DFT results

La8GeSb3Te4 (R-3m) was studied in r²SCAN+rVV10, where its absolute value of eQV_zz/h at the antimony nucleus equals 23.4 MHz and its Sb NQR frequency ν_NQR (highest line) equals 6.73 MHz. Within r²SCAN+U, MoO2 (I41/amd) is found to have a D_calc of 5.47 g/cm³, a decomposition energy ΔEd (compound minus competing phases) of 146 meV per atom and a D(EF) of 0.17 per eV per atom. Experiment gives MoO2 (rutile-type) a density of 6.47 g/cm³. Within r²SCAN+SOC, Fe2YBC (Cmcm) is found to have a μ_orb of Fe (spins ∥ b) of 0.053 μB and a mL(B) with spins along the a direction of -0.001 μB. SnGaBa2As(001) surface (P21/m) (terminated by Ba over Sn) was studied in r²SCAN+rVV10, where its direction-averaged surface stress (tensile positive) equals 0.3 N/m. A (001) slab of Ba2Si (dibarium silicide) (Pnma) (10.0 Å thick film) was studied in r²SCAN+D3(BJ), where its surface EA equals 1.75 eV. Cr2InSe4 (Fd-3m) was studied in r²SCAN+SOC, where its mL(Cr) with spins along the a direction equals -0.009 μB and its mL(Se) with spins along the a direction equals 0.003 μB. P-type carriers in Ba2SiS4 (barium thiosilicate) (P21/m) was studied in HSE06+SOC, where its Seebeck coefficient S at T = 600 K and doping concentration 1e+18 cm⁻³ equals 691 uV/K, its Seebeck coefficient S at T = 600 K and doping concentration 1e+19 cm⁻³ equals 493 uV/K, its Seebeck coefficient S at T = 600 K and doping concentration 1e+20 cm⁻³ equals 296 uV/K and its Seebeck coefficient S at T = 600 K and doping concentration 1e+21 cm⁻³ equals 117 uV/K. Cu2DyBS4 (P3121) was studied in r²SCAN, where its bulk elastic modulus equals 92 GPa. Within r²SCAN, Cu on AlAs(110) is found to have an interfacial energy of 1.19 J/m2. Ba2ZnSb2(011)/CaGa2As2(11-20) was studied in r²SCAN+rVV10, where its ideal work of separation (W_sep) equals 0.97 J/m2, its shortest interfacial contact distance equals 2.61 Å and its potential step due to the interface dipole equals 0.00 eV. CoAu2(CN)8·8H2O (P-1) was studied in r²SCAN+rVV10, where its 44 component of the elastic stiffness tensor in Voigt notation equals 12.9 GPa, its 55 component of the elastic stiffness tensor in Voigt notation equals 10.2 GPa, its 66 component of the elastic stiffness tensor in Voigt notation equals 6.2 GPa, its 14 component of the elastic stiffness tensor in Voigt notation equals 1.6 GPa, its 15 component of the elastic stiffness tensor in Voigt notation equals 3.4 GPa and its 16 component of the elastic stiffness tensor in Voigt notation equals 0.0 GPa. Within HSE, Sn incorporated on the Al sublattice (SnAl) in alpha-alumina is found to have a metastable (+/0) defect level above the top of the valence band of 5.94 eV, a metastable (+/0) defect level below the bottom of the conduction band of 2.16 eV, a metastable (0/-) defect level above the top of the valence band of 5.70 eV and a metastable (0/-) defect level below the bottom of the conduction band of 2.40 eV. AlAgLa2 (Pmm2) was studied in r²SCAN, where its volume equals 26.7 Å³ per atom. CdNi4Nd(111) surface (F-43m) (terminated by half a plane of Cd over Ni and, on the other side, terminated by half a plane of Cd over 3 Ni) was studied in r²SCAN, where its avg. surface energy γs equals 1.67 J/m2 and its directionally averaged mean tensile surface stress f equals 1.5 N/m. Within r²SCAN+rVV10, InCe3Rb4S8 (R-3m) is found to have a magnetic moment at the Ce site of 0.96 μB. amorphous 61HfO2·39TiO2 was studied in r²SCAN+rVV10 (remark: a learned potential made the glass), where its material density equals 7.487 g/cm³, its E-modulus equals 146.082 GPa, its avg. CN of cations equals 6.130, its mean bond length equals 2.046 Å and its formation energy relative to the pure elements equals -3.566 eV/atom. Within r²SCAN+SOC, p-type carriers in Sc4Zr3O12 (scandium zirconate) (P1) (remark: The holes are so heavy that they may hop rather than move in bands, which the calculation assumes) is found to have a Seebeck coefficient S at T = 600 K and doping concentration 1e+18 cm⁻³ of 782 uV/K, a Seebeck coefficient S at T = 600 K and doping concentration 1e+19 cm⁻³ of 584 uV/K, a Seebeck coefficient S at T = 600 K and doping concentration 1e+20 cm⁻³ of 386 uV/K and a Seebeck coefficient S at T = 600 K and doping concentration 1e+21 cm⁻³ of 187 uV/K. LuCo2Ge2 (I4/mmm) was studied in r²SCAN, where its dNN(Co–Ge) equals 2.31 Å and its dNN(Lu–Ge) equals 3.02 Å. La2(SeO4)3 (lanthanum selenate) (R-3c) was studied in r²SCAN, where its dNN(Se–O) equals 1.64 Å and its dNN(La–O) equals 2.38 Å. Within r²SCAN, Cs2S5O16 (P21) is found to have a linear pressure coefficient of Eg of 90.0 meV/GPa, a calculated volume deformation potential of the band gap aV of -1.21 eV, a calculated direct-gap volume deformation potential aV of -1.21 eV and a bulk modulus B of 13.5 GPa. Within r²SCAN, Au2CuRhBa8 (P2/m) is found to have a DOS(EF) (with SOC) of 0.61 per eV per atom. Y3Ni4B4N3 (I4/mmm) was studied in r²SCAN, where its 11 component of the elastic stiffness tensor in Voigt notation equals 310 GPa, its 12 component of the elastic stiffness tensor in Voigt notation equals 158 GPa, its 13 component of the elastic stiffness tensor in Voigt notation equals 114 GPa, its 33 component of the elastic stiffness tensor in Voigt notation equals 404 GPa, its 44 component of the elastic stiffness tensor in Voigt notation equals 98.8 GPa and its 66 component of the elastic stiffness tensor in Voigt notation equals 158 GPa. Within r²SCAN, NaScAs2O7 (C2) is found to have a Δa/a0 in percent at a ΔV/V0 of 1% of 0.35, a Δb/b (%) per 1% ΔV/V of 0.41 and a percent change in lattice parameter c per 1% change in volume of 0.26. Pb2Cs2O3 (Pnna) was studied in HSE, where its calculated electronic band gap equals 2.30 eV.